WSi5C6 in P3m1 was studied in GFN1-xTB (tight binding), where its unit cell volume (12 atoms) equals 140.2 Å³.
Within HSE06, CaTi2O5 in #5 (remark: doubtful: the cell isn't fully relaxed) is found to have a unit cell volume of 566.9 Å³, a number of formula units Z of 6 and a volume per atom of 11.81 Å³.
Mg2NiCu3 in #166 was studied in optB88-vdW, where its unit cell volume (hexagonal axes) equals 251.8 Å³ and its number of formula units Z equals 3.
Within BLYP, SrNi2Zn3 in P6/mmm is found to have a unit cell volume (Z = 1) of 108.4 Å³.
Within r2SCAN, ScCuSi in #194 is found to have a unit cell volume (6 atoms) of 95.34 Å³.
Within PBE, NbTiN2 in #156 is found to have a unit cell volume of 51.36 Å³ and a number of atoms in the cell of 4.
PbSbO2Br in #107 was studied in PBEsol, where its unit cell volume equals 190.7 Å³, its number of formula units Z equals 2 and its volume per atom equals 19.07 Å³.
TlV4Se5S3 in Cm was studied in r2SCAN, where its unit cell volume equals 641.9 Å³ and its number of atoms in the cell equals 26.